First-principles data

compound & symmetry & method & remark & net moment [μB/formula unit] \\
\hline
triclinic Ni₃Al₉O₁₆ (nickel aluminum oxide) & P1 & r2SCAN & the magnetic order is undecided & 1.00 \\
VLuO₃ perovskite & - & r²SCAN+U & - & 2.0 \\
hexagonal LiAgTe (lithium silver telluride) & P6₃mc & r²SCAN+rVV10 & - & 0.00 \\
monoclinic Ti₅CaSr₂Ba₂O₁₅ & Pm & r2SCAN & - & 0.00 \\
NaFeSe2 & C2/c & r2SCAN & - & 0.00 \\
hexagonal intermetallic LiNi₂Sn₃ & P6̄m2 & r2SCAN & - & 0.00 \\
TmGa2Te3 & Immm & r2SCAN & 4f moments left out & 0.00 \\
Fe3AlSi2 & P6/mmm & r2SCAN & - & 0.00 \\
Mn2AgSnS4 & I-4 & PBEsol & - & 0.00 \\
tetragonal MgTi₄N₅ (magnesium titanium nitride) & I4/m & r2SCAN & - & 0.00 \\
tetragonal intermetallic MnRh₂In & P4/mmm & HSE06 & - & 4.87 \\
orthorhombic Dy₂SnS₅ (dysprosium tin sulfide) & Pbam & r2SCAN & 4f moments left out & 0.00 \\